Calculated properties

Calculations on RbInSnCl4 in I4mm with r2SCAN + SOC yield a valence spin splitting of 0.00 meV and a conduction spin splitting of 0.00 meV. Calculations on K3AcBi2S6 in C2/m with r2SCAN + SOC yield a valence spin splitting of 0.00 meV, a valence spin splitting coefficient α of 0.00 eV Å, a conduction spin splitting of 0.00 meV and a conduction spin splitting coefficient α of 0.00 eV Å. With r2SCAN + SOC, we obtain for Fr4AtBr3 in Cmmm a valence spin splitting of 0.00 meV, a valence spin splitting coefficient α of 0.00 eV Å, a conduction spin splitting of 0.00 meV and a conduction spin splitting coefficient α of 0.00 eV Å. With r2SCAN + SOC, we obtain for Na2Hf(PO4)2 in P-3 a valence spin splitting of 0.00 meV, a valence spin splitting coefficient α of 0.00 eV Å, a conduction spin splitting of 0.00 meV and a conduction spin splitting coefficient α of 0.00 eV Å. With r2SCAN + SOC, we obtain for K3TaSe2S2 in Fmm2 a valence spin splitting of 0.00 meV, a conduction spin splitting of 3 meV and a conduction spin splitting coefficient α of 0.16 eV Å. With r2SCAN + SOC, we obtain for Na2Ba6Si4O15 in P21/c a valence spin splitting of 0.00 meV, a valence spin splitting coefficient α of 0.00 eV Å, a conduction spin splitting of 0.00 meV and a conduction spin splitting coefficient α of 0.00 eV Å. Calculations on C12H19Ga in P-1 with r2SCAN + SOC yield a valence spin splitting of 0.00 meV, a valence spin splitting coefficient α of 0.00 eV Å, a conduction spin splitting of 0.00 meV and a conduction spin splitting coefficient α of 0.00 eV Å. Calculations on CsThSe2Cl in P21/m with r2SCAN + SOC yield a valence spin splitting of 0.00 meV, a valence spin splitting coefficient α of 0.00 eV Å, a conduction spin splitting of 0.00 meV and a conduction spin splitting coefficient α of 0.00 eV Å. Calculations on MoTeSe in P6_3mc with r2SCAN + SOC yield a valence spin splitting of 0.00 meV, a valence spin splitting coefficient α of 0.05 eV Å and a conduction spin splitting of 12 meV. Calculations on RbLi3Zn4F12 in Im-3 with r2SCAN + SOC yield a valence spin splitting of 0.00 meV, a valence spin splitting coefficient α of 0.00 eV Å, a conduction spin splitting of 0.00 meV and a conduction spin splitting coefficient α of 0.00 eV Å. With r2SCAN + SOC, we obtain for SeAt in P-1 a valence spin splitting of 0.00 meV, a valence spin splitting coefficient α of 0.00 eV Å, a conduction spin splitting of 0.00 meV and a conduction spin splitting coefficient α of 0.00 eV Å. Calculations on Tl2YBiSe4 in P2/m with r2SCAN + SOC yield a valence spin splitting of 0.00 meV, a valence spin splitting coefficient α of 0.00 eV Å, a conduction spin splitting of 0.00 meV and a conduction spin splitting coefficient α of 0.00 eV Å.